{"formula": "ordered CdTe0.5Se0.5", "sg": "I-42d", "xc": "r2SCAN with spin–orbit coupling", "valence split off energy [eV]": 0.61, "valence spin splitting [meV]": 0.00, "conduction spin splitting [meV]": 0.00}
{"formula": "RbLi2VSe4", "sg": "I-42m", "xc": "r2SCAN with spin–orbit coupling", "valence split off energy [eV]": 0.19, "valence spin splitting [meV]": 31, "valence spin splitting coefficient α [eV Å]": 0.34, "conduction spin splitting [meV]": 0.00}
{"formula": "scandium(III) sulfide", "sg": "C2/c", "xc": "r2SCAN with spin–orbit coupling", "valence split off energy [eV]": 0.092, "valence spin splitting [meV]": 0.00, "valence spin splitting coefficient α [eV Å]": 0.00, "conduction spin splitting [meV]": 0.00, "conduction spin splitting coefficient α [eV Å]": 0.00}
{"formula": "La2Ti3O9", "sg": "I23", "xc": "r2SCAN with spin–orbit coupling", "valence split off energy [eV]": 0.063, "valence spin splitting [meV]": 0.00, "conduction spin splitting [meV]": 0.00}
{"formula": "AgCuInGaTe4", "sg": "I-4", "xc": "r2SCAN with spin–orbit coupling", "valence split off energy [eV]": 0.57, "valence spin splitting [meV]": 2, "valence spin splitting coefficient α [eV Å]": 0.20, "conduction spin splitting [meV]": 0.00, "conduction spin splitting coefficient α [eV Å]": 0.11}
{"formula": "cubic antiperovskite Na3OI", "xc": "r2SCAN with spin–orbit coupling", "valence split off energy [eV]": 0.10, "valence spin splitting [meV]": 0.00, "valence spin splitting coefficient α [eV Å]": 0.00, "conduction spin splitting [meV]": 0.00, "conduction spin splitting coefficient α [eV Å]": 0.00}
{"formula": "zinc-blende gallium arsenide", "xc": "r2SCAN with spin–orbit coupling", "valence split off energy [eV]": 0.33, "valence spin splitting [meV]": 0.00, "conduction spin splitting [meV]": 0.00}
{"formula": "MgBe2Se3", "sg": "Cc", "xc": "r2SCAN with spin–orbit coupling", "valence split off energy [eV]": 0.41, "valence spin splitting [meV]": 0.00, "valence spin splitting coefficient α [eV Å]": 0.06, "conduction spin splitting [meV]": 0.00}